First-principles data

When BaSrSiS4 (Pnma) is calculated with DFT (r2SCAN), the volume of the unit cell (28 atoms) is 700.8 Å³.
We ran DFT (PBE) on MnNi6Al (P4/mmm) and found that its volume of the unit cell (Z = 1) is 90.80 Å³.
We ran EAM (force field) on FePt3Cu4 (P-1) and found that its volume of the unit cell (Z = 1) is 99.14 Å³ and its volume per atom is 12.39 Å³.
We ran DFT (PBEsol) on NaScS2 (P3m1) and found that its volume of the unit cell is 158.6 Å³ and its number of atoms in the cell is 8.
We ran DFT (PBE) on PaUTiO6 (Pc) and found that its volume of the unit cell is 227.5 Å³ and its number of atoms in the cell is 18.
When B2 YMg (Pm-3m) is calculated with DFT (r2SCAN), the volume of the unit cell (Z = 1) is 55.51 Å³.
We ran r²SCAN+rVV10 on LiNb2Cl6 (C2/m) and found that its volume of the unit cell is 375.7 Å³, its number of formula units Z is 2 and its volume per atom is 20.87 Å³.
We ran DFT (r2SCAN) on HfSiO4 (P2) and found that its volume of the unit cell (Z = 3) is 275.9 Å³.